Compound  Symmetry  Functional  H quadrupolar coupling constant CQ (absolute value) [MHz]  H NQR frequency ν_NQR (highest line) [MHz]
RuNa₄H₆  R3̄c  DFT (r2SCAN)  0.058  0.044